First-principles data

Crystal  Space group  Method  Unit cell volume (Z = 2) [Å³]  Volume per atom [Å³]
Au2Ba8Pt3  C2/m  DFT-r2SCAN  1114  42.85